Calculated properties

ZrTiCu [Imma] / PBEsol+DMFT / electronic specific heat coefficient C_el/T: 13.218 mJ/(mol K²)
Ti₄CN₃ [#38] / PBEsol+DMFT / electronic specific heat coefficient C_el/T: 24.080 mJ/(mol K²)
PtNi₄ [#87], +0.8% (001) biaxial strain / PBEsol+DMFT / electronic specific heat coefficient C_el/T: 66.20 mJ/(mol K²)
LaNi₂BiSb [#129], (100)-oriented surface, 4.5 Å thick / PBEsol+DMFT / electronic specific heat coefficient C_el/T: 10.210 mJ/(mol K²)